DFT results

formula	space group	case	functional	surface energy [J m-2]
hexagonal tungsten disilicide	-	(10-10) face, terminated by half a layer of W, with 2 Si beneath	r2SCAN	2.42
CoGaGeRu	F-43m, No. 216	(110) face, 6.2 Å film	r2SCAN	1.29